Computed values

Calculations on L12 trinickel silicide with DFT-PBEsol yield a volume of the unit cell of 41.46 Å³ and a number of atoms in the cell of 4. Calculations on trigonal Na$_{2}$SrSe$_{2}$ [P-3m1] with r2SCAN+rVV10 yield a volume of the unit cell of 136.6 Å³ and a number of atoms in the cell of 5. Calculations on monoclinic BaPO$_{3}$ [P2$_{1}$/c] with DFT-PBE yield a volume of the unit cell (Z = 4) of 365.8 Å³. With DFT (r2SCAN), we obtain for cubic CsRbV$_{2}$N$_{4}$ [F-43m] a volume of the unit cell of 567.1 Å³, a number of formula units Z of 4 and a volume per atom of 17.72 Å³. With DFT (r2SCAN), we obtain for orthorhombic Cs$_{2}$Mn$_{3}$S$_{4}$ [Ibam] a volume of the unit cell of 954.7 Å³, a number of atoms in the cell of 36 and a volume per atom of 26.52 Å³. With DFT-PBE, we obtain for Rb2CuTaS4 [Fddd] a volume of the unit cell of 1905 Å³ and a number of atoms in the cell of 64. Calculations on tetragonal Hf$_{2}$VGe$_{2}$ [P4/mbm] with r2SCAN+SOC yield a volume of the unit cell (10 atoms) of 171.4 Å³ and a volume per atom of 17.14 Å³. With PET-MAD-S 1.6 (machine-learned potential), we obtain for trigonal W$_{2}$MoN$_{3}$ [P3m1] a volume of the unit cell (Z = 2) of 142.1 Å³. With DFT (r2SCAN), we obtain for triclinic LiAgPbSnS$_{2}$Se$_{2}$ [P1] a volume of the unit cell of 202.3 Å³ and a number of formula units Z of 1. Calculations on tetragonal LiMgHfPd [P4/nmm] with DFT (r2SCAN) yield a volume of the unit cell of 142.6 Å³, a number of atoms in the cell of 8 and a volume per atom of 17.82 Å³. Calculations on NbWTe4 [P-3m1] with rev-vdW-DF2 yield a volume of the unit cell (12 atoms) of 312.6 Å³. Calculations on monoclinic Ti$_{2}$Ta$_{2}$C$_{3}$ [C2/m] with DFT (r2SCAN) yield a volume of the unit cell of 168.6 Å³ and a number of atoms in the cell of 14. With HSEsol, we obtain for orthorhombic Al$_{2}$BAs$_{3}$ [Cmc2$_{1}$] a volume of the unit cell (24 atoms) of 457.9 Å³. Calculations on tetragonal YIn$_{3}$Sc$_{4}$Te$_{4}$ [I4mm] with DFT-PBEsol yield a volume of the unit cell (Z = 2) of 638.6 Å³ and a volume per atom of 26.61 Å³. With DFT (r2SCAN), we obtain for trigonal LiGeS [P-3m1] a volume of the unit cell (Z = 2) of 121.1 Å³. Calculations on RaCu2Cl6 [Immm] with DFT-PBEsol yield a volume of the unit cell (Z = 2) of 429.6 Å³. With PET-MAD-S 1.6 (machine-learned potential), we obtain for Heusler TiFe2Sn [Fm-3m] a volume of the unit cell (Z = 4) of 215.6 Å³ and a volume per atom of 13.47 Å³. With DFT-PBEsol, we obtain for tetragonal Ce$_{2}$MnRuSi$_{2}$ [P-4m2] a volume of the unit cell of 111.9 Å³, a number of formula units Z of 1 and a volume per atom of 18.65 Å³. Calculations on tetragonal CaTiC [P4/nmm] with DFT (r2SCAN) yield a volume of the unit cell (Z = 26) of 1633 Å³. Calculations on Cs2CrVCl6 [P42/mcm] with r2SCAN+U yield a volume of the unit cell of 526.6 Å³ and a number of formula units Z of 2. With DFT (r2SCAN), we obtain for hexagonal elemental mercury [P6/mmm] a volume of the unit cell (3 atoms) of 81.18 Å³ and a volume per atom of 27.06 Å³. Calculations on rhombohedral Sc$_{3}$S$_{2}$ [R-3m] with DFT-PBEsol yield a volume of the unit cell (hexagonal axes, Z = 3) of 282.9 Å³. With SevenNet-0+D3(BJ) (machine-learned potential), we obtain for LiNbO3-type lithium tantalate a volume of the unit cell (hexagonal axes) of 317.6 Å³, a number of atoms in the cell of 30 and a volume per atom of 10.59 Å³. With hybrid DFT (HSE06), we obtain for L12 NbRu$_{3}$ a volume of the unit cell (4 atoms) of 56.95 Å³ and a volume per atom of 14.24 Å³. With SevenNet-l3i5+D3(BJ) (machine-learned potential), we obtain for tetragonal potassium niobium oxide [P4mm] a volume of the unit cell (5 atoms) of 66.59 Å³ and a volume per atom of 13.32 Å³. Calculations on orthorhombic Mg$_{2}$CuGaSe$_{4}$ [Ama2] with hybrid DFT (HSE06) yield a volume of the unit cell of 776.7 Å³ and a number of formula units Z of 4. With rev-vdW-DF2, we obtain for half-Heusler YNiSb a volume of the unit cell (Z = 4) of 253.0 Å³. With DFT (r2SCAN), we obtain for rhombohedral KGdS$_{2}$ [R-3m] a volume of the unit cell (hexagonal axes) of 317.6 Å³ and a number of atoms in the cell of 12. With DFT (r2SCAN), we obtain for tetragonal potassium lanthanum fluoride [I4$_{1}$/amd] a volume of the unit cell of 408.0 Å³ and a number of formula units Z of 4. With PET-MAD-S 1.6+D3(BJ) (machine-learned potential), we obtain for rhombohedral La$_{2}$GeI$_{2}$ [R-3m] a volume of the unit cell (hexagonal axes, 15 atoms) of 558.8 Å³. With DFT (LDA), we obtain for rhombohedral ordered Zr$_{0.5}$Ti$_{0.5}$N [R-3m] a volume of the unit cell (hexagonal axes, 12 atoms) of 124.2 Å³ and a volume per atom of 10.35 Å³. Calculations on tetragonal RbAg$_{5}$Se$_{3}$ [P4/nbm] with DFT (r2SCAN) yield a volume of the unit cell (18 atoms) of 412.7 Å³ and a volume per atom of 22.93 Å³.